crystal; space group; theory; result
orthorhombic CsRbLa₂Th₂Ti₂O₁₂; #51; r²SCAN; "unit cell volume 627.6 Å³; number of formula units Z 2"
tetragonal ScSbTe; #129; HSE06; "unit cell volume 161.4 Å³; number of formula units Z 2"
tetragonal KFeSb; #129; r2SCAN+rVV10; "unit cell volume 161.3 Å³; number of atoms in the cell 6; volume per atom 26.88 Å³"
Ti2TaNbCu2Al10; I4/mmm; HSE06; "unit-cell volume 498.4 Å³; number of atoms in the cell 32"